crystal	symmetry	system	method	result	measured
zincblende ZnS	F-43m	+4.5% shear strain between [110] and [001]	r²SCAN+D3(BJ)-ATM	static permittivity 8.4	unstrained ZnS (β, F-43m): static permittivity = 8.6 (300 K)
trigonal Ga12PoS11	P321	-	HSE06+D3	volume 21.8 Å³/atom	-
tetragonal FeRhCu	P4/nmm	-	r²SCAN	nearest neighbours (Cu–Cu) 2.44 Å; nearest neighbours (Fe–Rh) 2.53 Å	-
Cs6Cr2O7	P21/c	-	r²SCAN+U	hole mass (at 14° from a) 7.2 m_e; hole mass (at 14° from the normal to the ab plane) 23 m_e	-
Y4ZrN5	I4/m	-	r²SCAN	plasma energy 4.0 eV; root mean square Fermi speed 0.78 ×10⁶ m/s; states of both spins at Fermi level 0.14 per eV per atom; electron phonon coupling lambda 0.35; transport electron phonon coupling 0.40; phonon energy below which half of the transport coupling lies 43 meV	-
TlLa5Te4	I4/m	-	r²SCAN+rVV10	reflectance (450 nm) 21 %; reflectance (550 nm) 32 %; reflectance (633 nm) 37 %; reflectance (650 nm) 38 %	-
rhombohedral SrTh2(CN2)2N2	R-3m	-	r²SCAN	density 5.97 g/cm³; energy above competing phases 0 meV/atom; cohesive energy 6.52 eV/atom	-
tetragonal Pu2RuPb	P4/mmm	-	r²SCAN	electrons per atom (filled shells, Pb 6s) 1.4; band centre from the Fermi level (filled shells, Pb 6s) -8.51 eV; electrons per atom (filled shells, Pb 6p) 2.3; band centre from the Fermi level (filled shells, Pb 6p) -2.13 eV	-
monoclinic C6H10S2	P2_1/c	-	HISS	mean electron mass 0.80 m_e	-
orthorhombic Y6IrCd5	Immm	-	r²SCAN	bulk modulus 69 GPa	-
tetragonal Ca2Zr2N5	P4/mmm	-	GGA-PBEsol	density of states within about 0.2 eV of the Fermi level 0.508 states/eV per atom	-
hexagonal Sc6GaAs2	P-62m	-	r²SCAN	mean Bader basin volume (Sc) 14.1 Å³; mean Bader basin volume (Ga) 34.4 Å³; mean Bader basin volume (As) 33.3 Å³	-